First-principles data

| formula | symmetry | functional | result |
|---|---|---|---|
| SrZnSn | P63/mmc | r²SCAN | EFG Vzz (Sr) -0.15 ×10²¹ V/m²; (Vxx − Vyy)/Vzz at the Sr site 0.00; size of the Sr NMR quadrupolar coupling CQ 1.13 MHz; position of the highest-frequency peak in the strontium NQR spectrum 0.188 MHz; EFG Vzz (Zn) 9.96 ×10²¹ V/m²; (Vxx − Vyy)/Vzz at the Zn site 0.00 |
| KNa2Sn2Cl7 | Imm2 | r²SCAN+rVV10 | EFG Vzz (K) 0.69 ×10²¹ V/m²; (Vxx − Vyy)/Vzz at the K site 0.11; size of the K NMR quadrupolar coupling CQ 1.00 MHz; position of the highest-frequency peak in the potassium NQR spectrum 0.502 MHz; EFG Vzz (Na) 0.27 ×10²¹ V/m²; (Vxx − Vyy)/Vzz at the Na site 0.47 |